Simulation summary

silver aluminum disulfide (P-4m2, no. 115) / r²SCAN (remark: doubtful: it includes the strain energy of another functional's geometry) / ΔE vs. I-42d order: 36.49 meV per atom
barium lutetium tungsten oxide Ba6Lu2W3O18 (R-3m, no. 166) / r²SCAN / electron Fröhlich coupling constant: 5.35 / average ħω_LO: 59 meV